Computed values

Q: What does DFT (r2SCAN) give for HfNiPtAl in F-43m?
A: The interband ε2 (3 eV) is 12 and the interband ε2 (5 eV) is 12.

Task: estimate the DFT (r2SCAN) result for NiRhZn<sub>3</sub> in Cmcm.
Answer: interband ε2 (0.5 eV) 62, interband ε2 (0.75 eV) 42, interband ε2 (1 eV) 31, interband ε2 (1.25 eV) 32, interband ε2 (1.5 eV) 25 and interband ε2 (2 eV) 17

Task: estimate the DFT (r2SCAN) result for YNi<sub>5</sub>Sb<sub>3</sub> in Cmcm.
Answer: interband ε2 (0.5 eV) 69, interband ε2 (0.75 eV) 42, interband ε2 (1 eV) 34, interband ε2 (1.25 eV) 28, interband ε2 (1.5 eV) 19 and interband ε2 (2 eV) 16

Task: estimate the DFT (r2SCAN) result for La4YC10 in Fmmm.
Answer: interband ε2 (0.5 eV) 15, interband ε2 (0.75 eV) 4.3, interband ε2 (1 eV) 1.8, interband ε2 (1.25 eV) 1.1, interband ε2 (1.5 eV) 0.80 and interband ε2 (2 eV) 0.44

Task: estimate the r2SCAN+U result for RbCr<sub>3</sub>F<sub>9</sub> in P6/mmm.
Answer: interband ε2 (3 eV) 0.02 and interband ε2 (5 eV) 0.08

Q: What does DFT (r2SCAN) give for L12 Ti3Al in Pm-3m?
A: The interband ε2 (0.5 eV) is 81, the interband ε2 (0.75 eV) is 65, the interband ε2 (1 eV) is 48, the interband ε2 (1.25 eV) is 33, the interband ε2 (1.5 eV) is 27 and the interband ε2 (2 eV) is 24.

Task: estimate the DFT (r2SCAN) result for Ba<sub>2</sub>RuIrGa<sub>6</sub> in Fm-3m.
Answer: interband ε2 (0.5 eV) 14, interband ε2 (0.75 eV) 16, interband ε2 (1 eV) 14, interband ε2 (1.25 eV) 14, interband ε2 (1.5 eV) 10 and interband ε2 (2 eV) 15

Q: What does DFT (r2SCAN) give for Ca2Au2In3Al in Cm?
A: The interband ε2 (3 eV) is 14 and the interband ε2 (5 eV) is 4.2.

Task: estimate the DFT (r2SCAN) result for CaAu<sub>2</sub>Zn<sub>3</sub> in P6/mmm.
Answer: interband ε2 (3 eV) 4.2 and interband ε2 (5 eV) 5.4

Task: estimate the DFT (r2SCAN) result for Zr<sub>4</sub>PN<sub>3</sub> in P6<sub>3</sub>/mmc.
Answer: interband ε2 (3 eV) 4.7 and interband ε2 (5 eV) 7.0

Q: What does DFT (r2SCAN) give for Y<sub>2</sub>Cu<sub>2</sub>Bi in P4/mbm?
A: The interband ε2 (0.5 eV) is 22, the interband ε2 (0.75 eV) is 35, the interband ε2 (1 eV) is 38, the interband ε2 (1.25 eV) is 35, the interband ε2 (1.5 eV) is 26 and the interband ε2 (2 eV) is 21.

Q: What does DFT (r2SCAN) give for Ba<sub>2</sub>AgZn<sub>4</sub>Si<sub>3</sub> in P-4m2?
A: The interband ε2 (0.5 eV) is 37, the interband ε2 (0.75 eV) is 21, the interband ε2 (1 eV) is 20, the interband ε2 (1.25 eV) is 21, the interband ε2 (1.5 eV) is 19 and the interband ε2 (2 eV) is 23.

Q: What does DFT (r2SCAN) give for Cr<sub>2</sub>B<sub>3</sub> in Cmcm?
A: The interband ε2 (3 eV) is 13 and the interband ε2 (5 eV) is 11.

Task: estimate the DFT (r2SCAN) result for Y<sub>2</sub>Pt<sub>3</sub>Zn in Fmmm.
Answer: interband ε2 (0.5 eV) 76, interband ε2 (0.75 eV) 38, interband ε2 (1 eV) 23, interband ε2 (1.25 eV) 17, interband ε2 (1.5 eV) 17 and interband ε2 (2 eV) 15

Q: What does DFT (r2SCAN) give for SrAu<sub>3</sub>Zn in I4mm?
A: The interband ε2 (0.5 eV) is 46, the interband ε2 (0.75 eV) is 33, the interband ε2 (1 eV) is 22, the interband ε2 (1.25 eV) is 27, the interband ε2 (1.5 eV) is 26 and the interband ε2 (2 eV) is 16.

Q: What does DFT (r2SCAN) give for Sc2Co2Si2C in C2/m?
A: The interband ε2 (3 eV) is 13 and the interband ε2 (5 eV) is 9.0.

Q: What does DFT (r2SCAN) give for Sc3Cu4Sn2Si2 in Immm?
A: The interband ε2 (3 eV) is 18 and the interband ε2 (5 eV) is 9.7.

Q: What does DFT (r2SCAN) give for Mg2CuGe2 in C2/m?
A: The interband ε2 (0.5 eV) is 18, the interband ε2 (0.75 eV) is 14, the interband ε2 (1 eV) is 12, the interband ε2 (1.25 eV) is 15, the interband ε2 (1.5 eV) is 18 and the interband ε2 (2 eV) is 24.

Task: estimate the r2SCAN+rVV10 result for LaSbTe in Pnma.
Answer: interband ε2 (3 eV) 11 and interband ε2 (5 eV) 11

Task: estimate the DFT (r2SCAN) result for BaAg2 in P6/mmm.
Answer: interband ε2 (0.5 eV) 25, interband ε2 (0.75 eV) 27, interband ε2 (1 eV) 16, interband ε2 (1.25 eV) 17, interband ε2 (1.5 eV) 23 and interband ε2 (2 eV) 11

Q: What does DFT (r2SCAN) give for RhIrCuGa in F-43m?
A: The interband ε2 (3 eV) is 13 and the interband ε2 (5 eV) is 6.6.

Task: estimate the DFT (r2SCAN) result for SrZn<sub>2</sub>Si<sub>2</sub> in P4/nmm.
Answer: interband ε2 (0.5 eV) 33, interband ε2 (0.75 eV) 24, interband ε2 (1 eV) 14, interband ε2 (1.25 eV) 7.7, interband ε2 (1.5 eV) 6.4 and interband ε2 (2 eV) 14

Q: What does DFT (r2SCAN) give for SrAuAl in P2<sub>1</sub>3?
A: The interband ε2 (3 eV) is 6.4 and the interband ε2 (5 eV) is 3.2.

Q: What does DFT (r2SCAN) give for SrPd2GaAl in P4/nmm?
A: The interband ε2 (0.5 eV) is 90, the interband ε2 (0.75 eV) is 62, the interband ε2 (1 eV) is 39, the interband ε2 (1.25 eV) is 27, the interband ε2 (1.5 eV) is 19 and the interband ε2 (2 eV) is 9.3.

Q: What does DFT (r2SCAN) give for Nb<sub>5</sub>Pd<sub>4</sub>Pt in P4/mmm?
A: The interband ε2 (3 eV) is 15 and the interband ε2 (5 eV) is 11.

Q: What does DFT (r2SCAN) give for Sr<sub>2</sub>Zn<sub>5</sub>Si<sub>3</sub> in P4mm?
A: The interband ε2 (0.5 eV) is 18, the interband ε2 (0.75 eV) is 12, the interband ε2 (1 eV) is 19, the interband ε2 (1.25 eV) is 16, the interband ε2 (1.5 eV) is 18 and the interband ε2 (2 eV) is 19.

Task: estimate the DFT (r2SCAN) result for PaPuP2 in R-3m.
Answer: interband ε2 (3 eV) 14 and interband ε2 (5 eV) 7.4

Q: What does DFT (r2SCAN) give for Ca2Au8Zn3Ga in C222?
A: The interband ε2 (0.5 eV) is 83, the interband ε2 (0.75 eV) is 55, the interband ε2 (1 eV) is 37, the interband ε2 (1.25 eV) is 27, the interband ε2 (1.5 eV) is 27 and the interband ε2 (2 eV) is 18.

Task: estimate the DFT (r2SCAN) result for YRhAl in P-62m.
Answer: interband ε2 (0.5 eV) 76, interband ε2 (0.75 eV) 63, interband ε2 (1 eV) 37, interband ε2 (1.25 eV) 32, interband ε2 (1.5 eV) 21 and interband ε2 (2 eV) 15

Task: estimate the DFT (r2SCAN) result for LaZrGe in I4/mmm.
Answer: interband ε2 (0.5 eV) 29, interband ε2 (0.75 eV) 22, interband ε2 (1 eV) 20, interband ε2 (1.25 eV) 21, interband ε2 (1.5 eV) 20 and interband ε2 (2 eV) 16

Task: estimate the DFT (r2SCAN) result for ScIrGa3 in Pm-3m.
Answer: interband ε2 (3 eV) 14 and interband ε2 (5 eV) 12

Task: estimate the r2SCAN+rVV10 result for KMo<sub>3</sub>Te<sub>3</sub> in P6<sub>3</sub>/m.
Answer: interband ε2 (3 eV) 14 and interband ε2 (5 eV) 11